First-principles data

crystal, space group, system, method, remark, result
PdAu15 intermetallic, P-6m2, -, r²SCAN, -, energy above the convex hull 11 meV atom⁻¹; cohesion energy 3.48 eV per atom; DOS at the Fermi level 0.31 per eV per atom; bare Sommerfeld coefficient 11.7 mJ/(mol K²); calculated density 18.24 g/cm3; ΔHf (incl. SOC) -0.014 eV per atom
Ni7Si, Fm-3m, -1.2% uniaxial strain along [111], PBEsol+DMFT, -, electronic specific heat coefficient 64.848 mJ/(mol K²)
Y2Co2SnC, Immm, -, r²SCAN, -, energy above the convex hull 120 meV atom⁻¹; cohesion energy 5.15 eV per atom; DOS at the Fermi level 0.62 per eV per atom; bare Sommerfeld coefficient 8.76 mJ/(mol K²); calculated density 6.52 g/cm3; ΔHf (incl. SOC) -0.389 eV per atom
Ag2CuFeO4 (silver copper iron oxide), P2/m, -, "r2SCAN+U, harmonic, at constant volume", -, harmonic lattice specific heat at T = 298 K at the r²SCAN+U level 161.6 J/(mol K)
Ti2WHf3 intermetallic, P4/mmm, -, PBEsol+DMFT, -, electronic specific heat coefficient 32.088 mJ/(mol K²)
Y3Mo2N6 (yttrium molybdenum nitride), I4/mmm, -, r²SCAN, -, energy above the convex hull 127 meV atom⁻¹; cohesion energy 5.97 eV per atom; DOS at the Fermi level 0.33 per eV per atom; bare Sommerfeld coefficient 8.6 mJ/(mol K²); calculated density 6.26 g/cm3
NbCo2Zn, Fm-3m, +2.4% biaxial strain in the (001) plane, PBEsol+DMFT, -, electronic specific heat coefficient 17.364 mJ/(mol K²)
amorphous Si0.62B0.27Ca0.11O1.298N0.305, -, -, r2SCAN+rVV10, a learned potential made the glass, S_vib(300 K) 1.64 k_B per atom; zero-point vibrational energy (ZPVE) 109 meV atom⁻¹
Mg8PtGe2, C2/m, -, r²SCAN, -, energy above the convex hull 96 meV atom⁻¹; cohesion energy 2.79 eV per atom; DOS at the Fermi level 0.20 per eV per atom; bare Sommerfeld coefficient 5.3 mJ/(mol K²); calculated density 4.12 g/cm3; ΔHf (incl. SOC) -0.316 eV per atom
L12 TmIn3, -, -, r²SCAN, -, energy above the convex hull 0.0 meV atom⁻¹; DOS at the Fermi level 0.48 per eV per atom; bare Sommerfeld coefficient 4.52 mJ/(mol K²); calculated density 8.91 g/cm3
HfTi5N5 (hafnium titanium nitride), C2/m, -, r²SCAN, -, vibrational entropy at 50 K 6 J/(mol K); vibrational entropy at 100 K 32 J/(mol K); vibrational entropy at 200 K 110 J/(mol K); vibrational entropy at 298 K 184 J/(mol K); vibrational entropy at 600 K 348 J/(mol K); vibrational entropy at 1000 K 481 J/(mol K)
NiCuTe, F-43m, "(110) surface, 4.1 Å film", PBEsol+DMFT, -, electronic specific heat coefficient 16.347 mJ/(mol K²)
SrSi7P10, P1, -, r²SCAN, -, vibrational entropy at 50 K 34 J/(mol K); vibrational entropy at 100 K 112 J/(mol K); vibrational entropy at 200 K 272 J/(mol K); vibrational entropy at 298 K 407 J/(mol K); vibrational entropy at 600 K 688 J/(mol K); vibrational entropy at 1000 K 909 J/(mol K)
YFe4Al intermetallic, F-43m, -, r²SCAN, -, energy above the convex hull 137 meV atom⁻¹; cohesion energy 4.42 eV per atom; DOS at the Fermi level 1.06 per eV per atom; bare Sommerfeld coefficient 14.94 mJ/(mol K²); calculated density 6.26 g/cm3
Sr3Mn2AlO9 (strontium manganese aluminum oxide), P-3m1, -, r2SCAN+U, -, energy above the convex hull 38 meV atom⁻¹; DOS at the Fermi level 0.29 per eV per atom; bare Sommerfeld coefficient 10.2 mJ/(mol K²); calculated density 5.48 g/cm3
Ba2Pt5Ga4, Fmmm, -, r²SCAN, -, energy above the convex hull 25 meV atom⁻¹; cohesion energy 4.87 eV per atom; DOS at the Fermi level 0.32 per eV per atom; bare Sommerfeld coefficient 8.2 mJ/(mol K²); calculated density 11.19 g/cm3; ΔHf (incl. SOC) -0.850 eV per atom